{"compound": "ZnTa2O6", "space_group": "P321", "method": "r2SCAN meta-GGA", "energy above hull [meV/atom]": 17, "cohesive energy [eV/atom]": 6.60, "density [g/cm³]": 8.69, "formation energy with spin-orbit coupling [eV/atom]": -2.773}
{"compound": "WB(001) on Bi2Te3(0001)", "method": "r2SCAN+rVV10", "remark": "this method failed a lab check: work of separation", "work of separation [J/m²]": 0.82}